First-principles data

Calculations on cubic Au₂MgY (Fm3̄m) with TM yield a unit cell volume of 321.9 Å³ and a number of formula units Z of 4.